Simulation summary

Q: What does r2SCAN+rVV10 give for Fm-3m Na2S(111) on Fm-3m Na2Se(111), fit 2?
A: The work of separation is 0.327 J/m², the shortest distance across is 2.61 Å and the interface dipole is -0.0796 eV.

Task: estimate the r2SCAN+rVV10 result for Fm-3m CdO(100) on C2/c ZnSiO3(110).
Answer: work of separation 0.875 J/m², shortest distance across 1.99 Å and interface dipole -1.51 eV

Task: estimate the r2SCAN+rVV10 result for the trigonal Si<sub>3</sub>N<sub>4</sub> (10-10)/SiC<sub>2</sub>N<sub>4</sub> (110) interface.
Answer: work of separation 0.74 J/m², shortest distance across 1.72 Å and interface dipole 0.76 eV